DFT results

Within r²SCAN, TiZrC (R3m) is found to have a bulk modulus B0 of 131 GPa.
Within PBEsol, AlGa₄In₂P₇ (Imm2) is found to have a bulk modulus B0 of 79 GPa.
Within HSE06, Ru₂CaSiGe (I4mm) is found to have a bulk modulus B0 of 114 GPa.
Al₃Pt₅ (Pbam) was studied in PET-OMAD-S (machine-learned potential), where its bulk modulus B0 equals 207 GPa.
BaIrSn2Ge (I4mm) was studied in r²SCAN, where its bulk modulus B0 equals 72 GPa.
Within PBEsol, AlInPSb (Pmc2₁) is found to have a bulk modulus B0 of 60 GPa.
Ba₁₂CsO₁₂ (Fmmm) was studied in r²SCAN+rVV10, where its bulk modulus B0 equals 28 GPa.
Within SevenNet-l3i5 (machine-learned potential), Ni3RhZr8 (P422) is found to have a bulk modulus B0 of 121 GPa.
FeMnSrAs₂ (I4̄m2) was studied in r²SCAN, where its bulk modulus B0 equals 56 GPa.
Within r²SCAN, SnNiTa (F4̄3m) is found to have a bulk modulus B0 of 166 GPa.
Within r²SCAN, Ni₃Fe₂ (C2/m) is found to have a bulk modulus B0 of 200 GPa.
Within r²SCAN+rVV10, Ba₂SiP₂ (P2₁/c) is found to have a bulk modulus B0 of 43 GPa.
Ga₂Co₄Y₃ (C2/m) was studied in r²SCAN, where its bulk modulus B0 equals 92 GPa.
Ir₆MnV (P6̄m2) was studied in r²SCAN, where its bulk modulus B0 equals 315 GPa.
InLaB₁₂ (Fm3̄m) was studied in r²SCAN, where its bulk modulus B0 equals 153 GPa.
CoMn₃P₂ (Pmc2₁) was studied in r²SCAN, where its bulk modulus B0 equals 167 GPa.